Calculated properties

At the HSE06 hybrid DFT level, Ni incorporated on the Al site (NiAl) in a-AlN (average over sites) (remark: this method missed its lab check in oxides; a learned potential made the glass; often inside a band) shows an E<sub>t</sub> − E<sub>V</sub>, vertical transition -1 → -2 of 3.99 eV and an energy separation from the vertical -1 → -2 level up to the conduction band edge of -0.47 eV.
According to HSE06 hybrid DFT, a vacancy on the O site (VO) in a-Si<sub>4</sub>N<sub>2</sub>O<sub>5</sub> (average over sites) (remark: this method missed its lab check in oxides; a learned potential made the glass; HSE06 spreads holes too much in silica; only 1 of 6 sites gave a value) has an E<sub>t</sub> − E<sub>V</sub>, vertical transition +1 → +2 of -1.10 eV, an energy separation from the vertical +1 → +2 level up to the conduction band edge of 6.18 eV, an E<sub>t</sub> − E<sub>V</sub>, vertical transition 0 → -1 of 6.68 eV and an energy separation from the vertical 0 → -1 level up to the conduction band edge of -0.73 eV.